First-principles data

Formula, Space group, Functional, Unit cell volume (8 atoms) [Å³], Volume per atom [Å³]
MnP-type ZrTe, Pnma, LDA, 188.0, 23.50